1. rhombohedral Cd7SSe5Te in R3m, #160: DFT-PBEsol conventional cell volume (hexagonal axes) 950.5 Å³, number of formula units Z 3
2. rhombohedral Ti2NSb in R3m, #160: MACE-MPA-0 (machine-learned potential) conventional cell volume (hexagonal axes) 172.1 Å³, number of atoms in the cell 12
3. tetragonal CaPt2Ge2 in I4/mmm, #139: hybrid DFT (HSE06) conventional cell volume (10 atoms) 189.9 Å³
4. rhombohedral Li5V3O8 in R-3m, #166: DFT (r2SCAN) conventional cell volume (hexagonal axes, 48 atoms) 405.1 Å³, volume per atom 8.440 Å³
5. trigonal Ti2VS2Se4 in P3m1, #156: r2SCAN+D3(BJ) conventional cell volume 189.8 Å³, number of formula units Z 1, volume per atom 21.09 Å³
6. AgBiS in Pnma: PET-MAD-S 1.6 (machine-learned potential) conventional cell volume 337.8 Å³, number of formula units Z 4, volume per atom 28.15 Å³
7. cubic Hf6ZrInN8 in Fm-3m, #225: DFT-PBEsol conventional cell volume (Z = 4) 738.4 Å³, volume per atom 11.54 Å³
8. tetragonal Nb4W5 in I4/mmm, #139: DFT (r2SCAN) conventional cell volume (18 atoms) 300.2 Å³
9. monoclinic KRbNa2ZrS3Se in Cm, #8: DFT (LDA) (remark: doubtful: the cells may differ in a second way, such as a distortion that only some of them made, so their differences needn't come from the stated change) conventional cell volume 588.6 Å³, number of atoms in the cell 18, volume per atom 32.70 Å³
10. orthorhombic GeSn3O8 in Cmmm, #65: PET-OMat-S (machine-learned potential) conventional cell volume (24 atoms) 285.2 Å³
11. hexagonal Ti4SnC3 in P63/mmc, #194: DFT (r2SCAN) conventional cell volume (16 atoms) 199.7 Å³, volume per atom 12.48 Å³
12. orthorhombic Cs2ZnBr4 in Pnma, #62: DFT-PBE conventional cell volume 1156 Å³, number of atoms in the cell 28
13. monoclinic In4SnSb2Se in C2, #5: PET-OMAD-S (machine-learned potential) conventional cell volume (Z = 2) 536.2 Å³
14. Sr2Ni4Mg5Zn in Cmmm: DFT-PBEsol conventional cell volume (24 atoms) 464.7 Å³
15. Mg2PdPt4Zn3 in P4mm: DFT (r2SCAN) conventional cell volume 291.0 Å³, number of formula units Z 2
16. Heusler DyPd2Pb: PBEsol+U conventional cell volume 316.8 Å³, number of atoms in the cell 16
17. rhombohedral Ti8SiC3 in R-3m, #166: DFT (r2SCAN) conventional cell volume (hexagonal axes) 534.5 Å³, number of formula units Z 3
18. rhombohedral MgHg5Se6 in R32, #155: MACE-MPA-0 (machine-learned potential) conventional cell volume (hexagonal axes, 36 atoms) 1090 Å³, volume per atom 30.28 Å³
19. Mn2FeTi3(PO4)6 in R3: hybrid DFT (HSE06) conventional cell volume (hexagonal axes, Z = 3) 1336 Å³
20. KSi25P5 in Imm2: r2SCAN+rVV10 conventional cell volume 1268 Å³, number of formula units Z 2, volume per atom 20.45 Å³
21. tetragonal Ca2In9Ga in P4/mmm, #123: DFT (r2SCAN) conventional cell volume (12 atoms) 304.2 Å³
22. orthorhombic CaCo2Si3 in Cmcm, #63: DFT (r2SCAN) conventional cell volume 341.0 Å³, number of formula units Z 4, volume per atom 14.21 Å³
23. rhombohedral Sc2SiTe in R-3m, #166: OFR2 conventional cell volume (hexagonal axes, Z = 3) 271.4 Å³
24. MnIrSn in F-43m: vdW-DF3-opt2 conventional cell volume (Z = 4) 227.0 Å³